DFT results

DFT (r2SCAN) run on Ca2ZrTiAs4 (P2/m, monoclinic) finished: formation energy per atom = -1.28 eV per atom
DFT (r2SCAN) run on Rb3HSe2O8 (C2/m, monoclinic) finished: shortest H–O bond length = 1.22 angstrom, shortest Se–O bond length = 1.63 angstrom, shortest Rb–O bond length = 2.89 angstrom
r²SCAN+rVV10 run on C5H4CaN2O5 (P21/c, monoclinic) finished: theoretical Eg (direct) = 2.95 eV
DFT (r2SCAN) run on La5RhAu2N (Cmc21, orthorhombic) finished: (Vxx − Vyy)/Vzz at the Rh site = 1, electric field gradient Vzz at N = 1.26 ×10²¹ V/m², (Vxx − Vyy)/Vzz at the N site = 0.48, magnitude of CQ(N) = 0.621 MHz, position of the highest-frequency peak in the nitrogen NQR spectrum = 0.539 MHz